ZrV5Sn2 in P-4m2 by DFT (PBEsol) => lowest ω_opt(Γ) (< 0 if imaginary) 87.75 cm^-1
wurtzite-stannite CdCu2SiS4, Si vacancy (V_Si), in the growth environment that most promotes this defect by r2SCAN with HSE06 band edges => defect formation energy of the -4 charge state for E_F at the valence band edge 9.93 eV
Hf4NiSi in P4/mcc, Cu substituting for Ni, 1 in 4 by r2SCAN+rVV10 (remark: doubtful: it includes the strain energy of another functional's geometry) => ΔE_sub 0.71 eV
YNiHgGe2 in I-4m2 by r2SCAN meta-GGA => average volume per atom 18.6 Å^3/atom
monoclinic barium silver niobium oxide Ba3AgNb2O9 in No. 12 by r2SCAN meta-GGA => total magnetic moment per atom 0.00 μB per atom
La2ZnCrO6 in P-1 by r2SCAN+U => average volume per atom 11.9 Å^3/atom
trigonal yttrium actinium tungsten oxide YAcWO6 in No. 149 by r2SCAN meta-GGA => energy above the convex hull 79 meV atom⁻¹, atomisation energy per atom 6.85 eV/atom, crystallographic density D_x 7.11 g/cm³, spin-orbit-corrected formation energy per atom -3.210 eV/atom
tetragonal VPd2Zn intermetallic in No. 123, lattice parameters set to VPd2Au values by DFT (PBEsol) => room-temperature resistivity 20.6 μΩ cm
tetragonal TbMn4Al8 intermetallic in No. 139 by r2SCAN meta-GGA => Mn–Mn nearest-neighbor distance 2.54 Å, d_NN(Mn–Al) 2.57 Å, d_NN(Tb–Al) 3.05 Å
triclinic lanthanum germanide La2Ge3 in No. 2 by r2SCAN meta-GGA => average Bader volume of La 23.6 Å^3, average Bader volume of Ge 26.3 Å^3
monoclinic In2MnSbSe6 in No. 15 by r2SCAN+rVV10 => unsigned on-site spin magnetic moment (Mn, w/ SOC) 4.00 μB, total spin moment (SOC included) 4.01 μB per formula unit
(310)-oriented tetragonal titanium gallium carbide Ti8GaC4 surface in No. 87, Ti-terminated, with Ti beneath by r2SCAN meta-GGA => outward relaxation of surface Ti atoms relative to the slab center 0.01 Å
tetragonal Mg4AgAu5 intermetallic in No. 123 by r2SCAN meta-GGA => shear modulus μ 28.0 GPa, Young's modulus 76.7 GPa, Poisson's ratio ν 0.37, crystallographic density D_x 11.3 g/cm³, inverse volume compressibility 97.4 GPa, universal anisotropy factor A_U 5.2
triclinic yttrium copper oxide Y3CuO6 in No. 2, F replacing O (F_O), lattice site 2i, frac. coords [0.48, 0.74, 0.98] by HSE06 hybrid DFT (remark: further charges may be stable) => (+1/0) level relative to the valence band maximum 1.21 eV, (+1/0) level's depth below the conduction band minimum 1.05 eV
orthorhombic calcium rhodium silicide Ca2RhSi3 in No. 69 by r2SCAN meta-GGA => average volume per atom 20.7 Å^3/atom
GaN (gallium(III) nitride), P-Mg pair (P_N–Mg_Ga) by HSE06 hybrid DFT (remark: Mg_Ga–P_N(+5) may not be converged; Mg_Ga–P_N can rearrange into a lower defect) => metastable (+5/+4) level relative to the valence band maximum 1.75 eV, metastable (+5/+4) level's depth below the conduction band minimum 1.44 eV
monoclinic V3Si2Ge4 in No. 5 by optB88-vdW (remark: doubtful: it includes the strain energy of another functional's geometry) => formation energy per atom -0.15 eV/atom
rhombohedral iridium boride Ir4B in No. 166 by SCAN+rVV10 => DOS near E_F (about ±0.2 eV) 0.831 states/eV per atom
trigonal Al2Te3 (aluminium telluride) in No. 156 by vdW-DF => average volume per atom 33.0 Å^3/atom
R-3m B6O(0001) on Pn-3m SiC2N4(111) by r2SCAN+rVV10 => smallest cross-interface atomic separation 1.45 Å
tetragonal Sc2IrGa2 intermetallic in No. 127 by r2SCAN meta-GGA => 4p-projected electron count per Ga site in the occupied bands 2.5, barycentre of the filled part of the Ga 4p band referenced to the Fermi energy -2.51 eV
tetragonal strontium iridium platinum antimonide Sr2IrPt3Sb4 in No. 115 by r2SCAN meta-GGA => formation energy per atom -0.75 eV/atom
Co3Pt3Cu in Cm, +6.75% shear strain between [001] and [010] by HSE06 hybrid DFT (remark: doubtful: the run may have ended in a false, metastable or unconverged electronic or spin state) => DOS near E_F (about ±0.2 eV) 0.263 states/eV per atom, spin polarisation of the electronic states near the Fermi level -9.32 %, largest on-site spin moment 2.250 μB
tetragonal Ta12FeOs3 intermetallic in No. 139 by PBEsol+DMFT => largest long-lived d-shell local moment in the paramagnetic state 0.721 μB, largest instantaneous d-electron local moment 1.907 μB, QP mass enhancement 1.242
rhombohedral cerium cobalt hydride CeCoH6 in No. 166 by r2SCAN meta-GGA => energy above the convex hull 0.0 meV atom⁻¹, atomisation energy per atom 3.28 eV/atom, crystallographic density D_x 5.24 g/cm³
monoclinic BaSeO3 (barium selenite) in No. 11, (10-1) surface, Se-terminated, with 2 O beneath, from the bulk band edges by HSE06 hybrid DFT => surface EA 1.34 eV
orthorhombic lanthanum cobalt bismuth antimonide La4CoBiSb in No. 38 by HSE06 hybrid DFT => calculated band-gap energy 0.00 eV
rhombohedral Ti2Au3Zn3 intermetallic in No. 160 by r2SCAN meta-GGA => average Bader volume of Ti 10.2 Å^3, average Bader volume of Au 21.9 Å^3, average Bader volume of Zn 13.4 Å^3
monoclinic strontium aluminum osmium oxide SrAlOsO5 in No. 15 by r2SCAN meta-GGA => conduction-band density-of-states effective mass 4.5 m0, electron effective density of states (Nc) at 300 K 2.4e+20 cm^-3, energy of the next same-spin conduction band above the lowest conduction band 0.00 eV, effective hole mass 2.2 m0, effective hole mass for density of states calculations 7.2 m0, effective density of states in the valence band at 300 K 4.8e+20 cm^-3
trigonal LaAl2SiSn in No. 156 by DFT-LDA => calculated band-gap energy 0.00 eV
hexagonal Ca2LaAg6 intermetallic in No. 191 by r2SCAN meta-GGA => ħω_p (intraband, unscreened) 4.28 eV, smallest principal Drude plasma energy ħω_p 4.03 eV, lowest plasmon excitation energy 9.35 eV, negative of the ratio of the real to the imaginary part of the permittivity at 633 nm 1.2, solar absorptivity of the opaque material 31 %, visible light transmission (VLT) through a 10 nm film 43 %
LaCu2InGe in P4/nmm by r2SCAN meta-GGA => absolute value of the nuclear quadrupole coupling constant of indium 162 MHz, maximum indium nuclear quadrupole resonance (NQR) frequency 27.0 MHz, Ge-site V_zz 1.93 ×10²¹ V/m², germanium electric field gradient (EFG) asymmetry parameter 0.00, absolute value of the nuclear quadrupole coupling constant of germanium 9.16 MHz, maximum germanium nuclear quadrupole resonance (NQR) frequency 1.53 MHz